According to PBEsol, FeRh2Ga (P4/mmm) has a softest optical mode frequency at q = 0 (negative if unstable) of 137.4 cm^-1.
According to HSE06, Zr$_2$CoSi$_2$ (#12) has a softest optical mode frequency at q = 0 (negative if unstable) of 130.3 cm^-1.
At the PBEsol level, Cu$_2$HgGeS$_2$Te$_2$ (#5) (+1% isotropic strain within the (010) plane) shows a softest optical mode frequency at q = 0 (negative if unstable) of 40.55 cm^-1.
According to r2SCAN, Sn3Ge4C (P3m1) (at 3 GPa) has a softest optical mode frequency at q = 0 (negative if unstable) of 27.54 cm^-1.
At the r²SCAN+D3(BJ) level, tetragonal BiOI (P4/nmm) shows a softest optical mode frequency at q = 0 (negative if unstable) of 45.38 cm^-1.
According to PBEsol, Mg2SiO4 (Cmc21) (at 5 GPa) has a softest optical mode frequency at q = 0 (negative if unstable) of 103.0 cm^-1, a direction-averaged optical dielectric constant of 3.298 and a n$_∞$ (orientational average) of 1.816. When Mg2SiO4 (forsterite, Pnma) at ambient pressure is measured, the refractive index is 1.66 (at 589 nm).
According to PBEsol, Ag2ZnSiS2Se2 (Fmm2) has a softest optical mode frequency at q = 0 (negative if unstable) of 40.75 cm^-1.
According to PET-OMat-S+D3(BJ) (machine-learned potential), Cd$_5$Be$_2$S$_6$Se (#160) has a softest optical mode frequency at q = 0 (negative if unstable) of 23.13 cm^-1.